Computed values

## zinc-blende beryllium polonide, temperature: 600, bands: hse06, carriers: electrons, doping: 19
AMSET without the carriers' screening of phonons (r2SCAN's bands fitted to HSE06's, with spin-orbit coupling) results
Seebeck coefficient calculated with AMSET at 600 K and an electron concentration of 10¹⁹ cm⁻³: -375 μV K⁻¹
(S²σ)_max (n-type, T = 600 K, AMSET): 36.5 μW/(cm K²)
maximum n-type power factor along the best axis at 600 K (AMSET): 36.5 μW/(cm K²)
n-type power factor anisotropy at 600 K (AMSET, best-axis peak over worst-axis value at the same doping): 1.0
peak dimensionless figure of merit for electron carriers at 600 K with an assumed phonon thermal conductivity κph: 1.19